First-principles data

According to r2SCAN meta-GGA, TaTiC$_2$ in Pmmn, orthorhombic has a unit cell volume of 85.20 Å³ and a number of formula units Z of 2.
At the r2SCAN meta-GGA level, BaCo$_2$GeP in I4mm, tetragonal shows a unit cell volume of 185.9 Å³ and a number of atoms in the cell of 10.
At the TPSS level, L12-ordered Cu$_3$Ag shows a unit cell volume (4 atoms) of 51.57 Å³.
At the MACE-MPA-0 (machine-learned potential) level, Ba$_2$CoCuN in P4/mmm, tetragonal shows a unit cell volume (Z = 1) of 119.5 Å³.
At the r2SCAN meta-GGA level, TaPt in Pmma, orthorhombic shows a unit cell volume of 64.74 Å³ and a number of atoms in the cell of 4.
According to rVV10, V$_4$TiSSe$_9$ in P3m1, trigonal has a unit cell volume of 312.9 Å³, a number of atoms in the cell of 15 and a volume per atom of 20.86 Å³.
At the r2SCAN meta-GGA level, Li$_6$NS in P$\bar{3}$m1, trigonal shows a unit cell volume of 244.8 Å³ and a number of atoms in the cell of 16.
According to r²SCAN+rVV10, Tl2HgTe4 in I-4 has a unit cell volume (Z = 2) of 501.1 Å³ and a volume per atom of 35.79 Å³.
At the SevenNet-0 (machine-learned potential) level, HfZr$_3$N$_4$ in P4/mmm, tetragonal shows a unit cell volume of 97.17 Å³, a number of formula units Z of 1 and a volume per atom of 12.15 Å³.
According to DFT (PBEsol), KB$_3$H$_3$ in Fm$\bar{3}$m, cubic has a unit cell volume of 656.1 Å³ and a number of formula units Z of 8.
At the revPBE level, LiCaIn$_2$ in F$\bar{4}$3m, cubic shows a unit cell volume of 413.2 Å³, a number of atoms in the cell of 16 and a volume per atom of 25.82 Å³.
According to r²SCAN+rVV10, Ba$_4$SnSb$_4$ in P4$_2$/nmc, tetragonal has a unit cell volume (Z = 2) of 739.3 Å³.